{"compound": "V2PtTe3", "space_group": "P3m1", "method": "r2SCAN+rVV10", "volume of the unit cell [Å³]": 1758, "number of formula units Z": 13, "volume per atom [Å³]": 22.54}
{"compound": "Na2SeO4", "space_group": "Cmcm", "method": "r²SCAN", "unit-cell volume [Å³]": 383.6, "number of formula units Z": 4}
{"compound": "ZrNbO4", "space_group": "P-4m2", "method": "GGA-PBEsol", "unit cell volume (Z = 1) [Å³]": 64.07}
{"compound": "CsCl2", "space_group": "C2/m", "method": "GGA-PBEsol", "cell volume [Å³]": 451.6, "number of atoms in the cell": 12, "volume per atom [Å³]": 37.64}
{"compound": "ZnLi2Cl2Br2", "space_group": "Cmmm", "method": "HSE", "volume of the unit cell (14 atoms) [Å³]": 297.1}
{"compound": "matlockite-type BaFCl", "space_group": "P4/nmm", "method": "PET-OMAD-S (machine-learned potential)", "conventional cell volume [Å³]": 136.1, "number of formula units Z": 2, "volume per atom [Å³]": 22.69}
{"compound": "AuCuP", "space_group": "P4/nmm", "method": "GGA-PBE", "conventional cell volume [Å³]": 98.66, "number of atoms in the cell": 6}
{"compound": "FeO3H3", "space_group": "Cc", "method": "r2SCAN+rVV10", "unit cell volume (Z = 4) [Å³]": 206.1}
{"compound": "Ca3SrGe6", "space_group": "Pm", "method": "HSE", "unit cell volume [Å³]": 287.0, "number of formula units Z": 1}
{"compound": "thenardite-type Ag2SO4", "method": "rVV10", "volume of the conventional unit cell (56 atoms) [Å³]": 787.9}
{"compound": "MnPd2PtNi4", "space_group": "P4/mmm", "method": "GGA-PBEsol", "volume of the unit cell (Z = 1) [Å³]": 99.44}
{"compound": "ScAu2", "space_group": "I4/mmm", "method": "SCAN", "cell volume V [Å³]": 107.3, "number of atoms in the cell": 6, "volume per atom [Å³]": 17.89}